First-principles data

[r²SCAN] Ti₃N (space group R-3c), Mg in dilute solid solution: solution energy of Mg = 1.54 eV, solution energy of Mg at the solubility limit = 1.54 eV, V(cell with one Mg solute) − V(pristine cell) = 1.5 Å³